Q: What does PET-MAD-S 1.6 (machine-learned potential) give for F6MgRb2Zn [No. 225]?
A: The unit cell volume is 543.2 Å³, the number of atoms in the cell is 40 and the volume per atom is 13.58 Å³.

Task: estimate the HSE06 result for Ir3RuSr8 [No. 221].
Answer: cell volume 380.0 Å³ and number of atoms in the cell 12